Computed values

| formula | space group | functional | result |
|---|---|---|---|
| rhombohedral Cd2NpO6Pb | R3, No. 146 | r2SCAN+U | mean net atomic charge of Pb from Bader analysis 1.47 e; mean net atomic charge of Cd from Bader analysis 1.32 e; mean net atomic charge of Np from Bader analysis 2.80 e; mean net atomic charge of O from Bader analysis -1.15 e |
| triclinic MgO4Ti2 | P1, No. 1 | r2SCAN+U | mean net atomic charge of Mg from Bader analysis 1.75 e; mean net atomic charge of Ti from Bader analysis 2.01 e; mean net atomic charge of O from Bader analysis -1.44 e |
| tetragonal AsBa4Pt | I4/mcm, No. 140 | DFT (r2SCAN) | mean net atomic charge of Ba from Bader analysis 1.08 e; mean net atomic charge of Pt from Bader analysis -2.30 e; mean net atomic charge of As from Bader analysis -2.00 e |
| Ti2NbSi2 | P4/mbm | DFT (r2SCAN) | mean net atomic charge of Ti from Bader analysis 1.23 e; mean net atomic charge of Nb from Bader analysis 0.37 e; mean net atomic charge of Si from Bader analysis -1.42 e |
| orthorhombic KO5RuSr2 | Immm, No. 71 | DFT (r2SCAN) | mean net atomic charge of K from Bader analysis 0.85 e; mean net atomic charge of Sr from Bader analysis 1.57 e; mean net atomic charge of Ru from Bader analysis 2.09 e; mean net atomic charge of O from Bader analysis -1.22 e |
| triclinic CuAl6(PO4)4(OH)8·4H2O | P-1, No. 2 | r2SCAN+U | mean net atomic charge of Cu from Bader analysis 1.26 e; mean net atomic charge of Al from Bader analysis 2.61 e; mean net atomic charge of H from Bader analysis 0.64 e; mean net atomic charge of P from Bader analysis 3.91 e; mean net atomic charge of O from Bader analysis -1.53 e |
| cubic Ca2CoLa6Ru | Fm-3m, No. 225 | DFT (r2SCAN) | mean net atomic charge of Ca from Bader analysis 0.58 e; mean net atomic charge of La from Bader analysis 0.42 e; mean net atomic charge of Co from Bader analysis -1.72 e; mean net atomic charge of Ru from Bader analysis -1.94 e |
| LaAu4Ge2 | Cmmm | DFT (r2SCAN) | mean net atomic charge of La from Bader analysis 1.67 e; mean net atomic charge of Au from Bader analysis -0.45 e; mean net atomic charge of Ge from Bader analysis 0.06 e |
| orthorhombic Pt8SbY2 | Amm2, No. 38 | DFT (r2SCAN) | mean net atomic charge of Y from Bader analysis 1.92 e; mean net atomic charge of Pt from Bader analysis -0.57 e; mean net atomic charge of Sb from Bader analysis 0.69 e |
| triclinic C21H14BrFO2S | P-1, No. 2 | r2SCAN+rVV10 | mean net atomic charge of C from Bader analysis 0.04 e; mean net atomic charge of H from Bader analysis 0.07 e; mean net atomic charge of O from Bader analysis -1.24 e; mean net atomic charge of S from Bader analysis 1.43 e; mean net atomic charge of Br from Bader analysis -0.12 e; mean net atomic charge of F from Bader analysis -0.69 e |
| rhombohedral I6RbSr2Tl | R3, No. 146 | r2SCAN+rVV10 | mean net atomic charge of Rb from Bader analysis 0.84 e; mean net atomic charge of Tl from Bader analysis 0.63 e; mean net atomic charge of Sr from Bader analysis 1.55 e; mean net atomic charge of I from Bader analysis -0.76 e |
| monoclinic As2La6SbSe3 | C2/m, No. 12 | r2SCAN+rVV10 | mean net atomic charge of La from Bader analysis 1.60 e; mean net atomic charge of Sb from Bader analysis -1.65 e; mean net atomic charge of As from Bader analysis -1.80 e; mean net atomic charge of Se from Bader analysis -1.45 e |